Computed values

Formula & Space group & System & Functional & Result \\
\hline
EuZnOSe & P63mc & - & r2SCAN meta-GGA & magnetic moment 1.7 Bohr magnetons per atom \\
orthorhombic mercury(II) oxide & - & -0.8% uniaxial strain parallel to [010] & HSE06+BSE & binding energy E$_{b}$ of the lowest-energy direct exciton 0.400 eV \\
B2 Ga2 Nb1 Ta3 & Cm & - & r2SCAN meta-GGA & mean bond length at the Ta site for 3-fold coordination 2.225 Å; mean bond length at the Nb site for 3-fold coordination 2.216 Å \\
Cl8 K5 Ti1 & Cmmm & - & r2SCAN+U+rVV10 & effective mass of holes in the b direction 15 m0; hole effective mass along [100] 32 m0 \\
C$_{6}$H$_{12}$CaO$_{12}$Zn & C2/c & - & r2SCAN+rVV10 & ratio of bulk to shear moduli (K/G) 2.15; longitudinal wave speed c$_{L}$ 4.96 km/s; transverse elastic wave velocity v$_{t}$ 2.66 km/s; average speed of sound 2.97 km/s; Debye temperature θ$_{D}$ 426 K; lower limit of lattice thermal conductivity 1.3 W/(m K) \\
Sr3Pd3Cu2 & Cmcm & - & r2SCAN meta-GGA & width of the photon-energy range with hyperbolic dispersion 0.00 eV; mean imaginary dielectric constant ε₂ due to interband transitions at wavelengths of 800 to 2500 nm 26 \\
Fe1 O12 Pu3 Tl2 & C2/m & - & r2SCAN meta-GGA & modulus of the Fe atomic spin moment with SO coupling 3.69 μ_B; net μ$_{spin}$ (SOC) 9.69 μB per formula unit \\
Co4 Ni2 Rh3 & C2/m & - & r2SCAN meta-GGA & zz component of the Ni electric-field-gradient tensor in its principal axis system -0.77 ×10²¹ V/m²; Ni quadrupolar asymmetry parameter η$_{Q}$ 0.20; magnitude of the Ni quadrupole coupling constant 3.02 MHz; highest Ni NQR frequency 1.52 MHz \\